First-principles data

Crystal	Space group	Theory	Result
β-NaS	P6_3/mmc	LAK	unit cell volume (8 atoms) 172.9 Å³
Mg3Ga4Al2	C2/m	r2SCAN	cell volume 348.7 Å³; number of formula units Z 2; volume per atom 19.37 Å³
Co2Ir	Pnma	r2SCAN	unit cell volume (12 atoms) 147.8 Å³
Bi3Ni2TaO9	P-3m1	r2SCAN+U	conventional cell volume 188.2 Å³; number of formula units Z 1
ZnGeF4	P21/c	r2SCAN	unit-cell volume 335.5 Å³; number of formula units Z 4; volume per atom 13.98 Å³
RhS2	Pa-3	r2SCAN	cell volume 189.0 Å³; number of atoms in the cell 12
MnBi2F12	I-42d	PBE+U	cell volume (60 atoms) 1115 Å³
Zn2HfO4	Pbcn	r2SCAN	cell volume 336.0 Å³; number of atoms in the cell 28
Na2MgSbH	P4/mmm	r2SCAN	volume of the conventional unit cell (Z = 1) 95.61 Å³; volume per atom 19.12 Å³
Sc4Ni5Si	P4/m	r2SCAN	conventional cell volume 146.0 Å³; number of formula units Z 1; volume per atom 14.60 Å³
Al3PAsSb	Cm	r2SCAN	cell volume V 578.9 Å³; number of atoms in the cell 24
MgGeN2	I-42d	PET-OMAD-S (machine-learned potential)	unit cell volume (Z = 4) 188.5 Å³
Mo3Si3C5	Cm	PBEsol	cell volume (Z = 2) 223.9 Å³
epsilon-TiO	-	MACE-MPA-0 (machine-learned potential)	volume of the conventional unit cell (6 atoms) 61.81 Å³
NbW3Se8	P-6m2	r2SCAN+rVV10	cell volume (Z = 1) 252.3 Å³
B4P2BiSb	P-4m2	MS0	unit cell volume 120.1 Å³; number of formula units Z 1; volume per atom 15.01 Å³